When CsCaCO3F [P-6m2] is calculated with GGA-PBEsol (remark: doubtful), the directionally averaged hole effective mass (harmonic mean) is 1.615 m₀.

When Ac2ClF5 [Immm] is calculated with r²SCAN, the ⟨q_Bader⟩(Ac) is 2.47 e, the ⟨q_Bader⟩(Cl) is -0.81 e and the ⟨q_Bader⟩(F) is -0.83 e.

When melt-quenched amorphous Si0.58Al0.28Y0.14O0.97N0.55 is calculated with a learned potential, the dens. is 3.170 g/cm³, the atomic density is 80.80 atoms/nm³ and the coordination number averaged over all cations is 4.423.

When ordered W0.5Mo0.5S2 [Amm2] is calculated with r2SCAN and r2SCAN+rVV10, the refractive index na (E ∥ a) is 3.725, the refractive index for light polarized along the b axis is 2.306 and the n (E ∥ c) is 3.695.

When the (001) surface of MgHgSi2As4 [I-4] (ending in half a plane of As over HgSi, from the bulk band edges) is calculated with r²SCAN, the surface electron affinity is 4.25 eV.

When holes in SrSn2O3 [Pcca] is calculated with HSE06 + SOC, the thermoelectric power at room temperature and a carrier density of 1e+18 cm⁻³ is 570 uV/K, the thermoelectric power at room temperature and a carrier density of 1e+19 cm⁻³ is 374 uV/K, the thermoelectric power at room temperature and a carrier density of 1e+20 cm⁻³ is 192 uV/K and the thermoelectric power at room temperature and a carrier density of 1e+21 cm⁻³ is 87 uV/K.

When melt-quenched amorphous SiO2–Y2O3–B2O3 (65.8 mol% SiO2, 20.1 mol% Y2O3, 14.1 mol% B2O3) is calculated with r2SCAN+rVV10 (remark: a learned potential made the glass), the ⟨Z*⟩ of B is 2.23 e, the ⟨Z*⟩ of O is -1.80 e, the ⟨Z*⟩ of Si is 3.27 e and the ⟨Z*⟩ of Y is 3.59 e.

We ran r2SCAN+U on SrFeF6 [P-1] and found that its average electron effective mass is 3.00 m₀.

We ran r2SCAN+rVV10 on C14H22O8P2S2 [P-1] and found that its ⟨q_Bader⟩(C) is -0.17 e, its ⟨q_Bader⟩(H) is 0.19 e, its ⟨q_Bader⟩(P) is 3.66 e, its ⟨q_Bader⟩(O) is -1.46 e and its ⟨q_Bader⟩(S) is 1.25 e.

When Pt9AuAl2 [P4/mmm] is calculated with r²SCAN (remark: metallic, and in good metals electrons carry most of the heat), the K/G is 3.50, the P-wave velocity VP is 4.26 km/s, the shear sound velocity is 1.94 km/s, the mean sound velocity vm is 2.18 km/s, the ΘD is 263 K and the minimum lattice contribution to the thermal conductivity is 0.74 W/m-K.

We ran r²SCAN on BaBi(CO3)2 [C2/c] and found that its DOS at the Fermi level (SOC included) is 0.02 per eV per atom.

When SnSiC [P-3m1] (constrained to the GeSiC lattice) is calculated with HSE12s (remark: without LO-TO splitting), the highest phonon wavenumber at q = 0 (without LO–TO splitting) is 1031 cm⁻¹.

We ran r²SCAN on Ba2RhOF6 [Cc] and found that its ⟨ωph⟩ is 252 cm⁻¹, its first-moment Debye temperature is 484 K, its widest gap in the phonon density of states is 98 cm⁻¹, its ZPE is 46.9 meV atom⁻¹ and its cv at 298 K is 0.423 J/(g K).

We ran r²SCAN on Ca3Ga2Al3 [P63/mmc] and found that its bare Drude plasma energy is 3.45 eV, its minimum unscreened ħω_p over polarizations is 3.22 eV, its lowest plasmon energy ħω_pl is 12.71 eV, its solar absorptance αs (opaque) is 42 %, its luminous transmittance T_lum for a 10 nm thin film is 21 % and its energy width ΔE of the hyperbolic window is 0.00 eV.

When GaAl3BSb5 [R3m] is calculated with PET-MAD-S 1.6 (machine-learned potential), the formation enthalpy is -0.03 eV/atom.

When Ag3Sn [I4/mmm] is calculated with r²SCAN, the TCR at room temperature is 0.34 % per K, the resistivity ρ at T = 77 K is 2.2 uOhm cm, the 8 nm wire resistivity at room temperature along the best of three axes is 22 uOhm cm, the current-weighted electron mean free path at room temperature is 12 nm, the Drude relaxation time at room temperature is 9.5 fs and the electronic thermal conductivity κe at room temperature estimated using the Wiedemann-Franz law is 71 W/m-K.

When CaAgCdSi2 [I-4m2] is calculated with HSE, the minimum optical phonon frequency ω_min at the Γ point (imaginary modes negative) is 82.45 cm⁻¹.

We ran r2SCAN+rVV10 on Zr3Se4 [P63/m] and found that its Zr-site Vzz is 3.99 ×10²¹ V/m², its EFG asymmetry parameter η at the Zr site is 0.72, its unsigned quadrupole coupling constant (QCC) of Zr is 17.0 MHz and its position of the highest-frequency peak in the zirconium NQR spectrum is 4.71 MHz.

When MoSiC2 [Pmn21] is calculated with GGA-PBEsol, the minimum optical phonon frequency ω_min at the Γ point (imaginary modes negative) is 80.08 cm⁻¹.

When Ba2Sc2O5 [C2/c] is calculated with r²SCAN, the electron Fröhlich coupling constant is 2.99, the polaronic binding energy of a conduction electron is 156 meV, the e⁻ polaron eff. mass is 1.3 m₀, the hole Fröhlich parameter αh is 6.65 and the effective LO phonon energy ħω_LO is 50 meV.

When NaLiBa2Cl6 [P21/c] is calculated with r2SCAN+rVV10, the unsigned quadrupole coupling constant (QCC) of Li is 0.067 MHz, the position of the highest-frequency peak in the lithium NQR spectrum is 0.037 MHz, the Ba-site Vzz is -4.05 ×10²¹ V/m², the EFG asymmetry parameter η at the Ba site is 0.63, the unsigned quadrupole coupling constant (QCC) of Ba is 23.1 MHz and the position of the highest-frequency peak in the barium NQR spectrum is 12.3 MHz.

We ran r²SCAN on Ga3Al10O17 [C2/m] and found that its average volume per atom is 10.5 Å^3/atom.

When TlLu(SeO4)2 [P-3m1] is calculated with HSE, the calculated band gap Eg is 5.58 eV.

We ran r²SCAN on Ca2PdRuO6 [C2/m] and found that its Js is 0.20 T and its spin polarization at the Fermi level is -90 %.